r2SCAN predicts that Cu3LaNi4O12 (space group Im-3, No. 204) has a total spin moment of 4.0 μB per formula unit.
r2SCAN predicts that TmLu3Al8 (space group Pmmm) (remark: 4f moments left out) has a magnetic moment of 0.00 μB/formula unit.